Computed values

Crystal	Space group	Theory	Result
sodium disulfate	P-1, No. 2	r2SCAN shifted to the HSE06 gap	static refractive index n(0) 1.55; electronic part of the relative permittivity (ε_el) 2.40; index of refraction n for 589 nm light 1.56; Δn(λ → ∞) 0.007; birefringence at 589 nm 0.007; Abbe number V_d 80
Cr3Al2CoS8	R3m, No. 160	r2SCAN shifted to the HSE06 gap	static refractive index n(0) 3.00; electronic part of the relative permittivity (ε_el) 9.02; index of refraction n for 589 nm light 3.20; Δn(λ → ∞) 0.129; birefringence at 589 nm 0.083; direct absorption edge (α = 1 μm⁻¹) 1.44 eV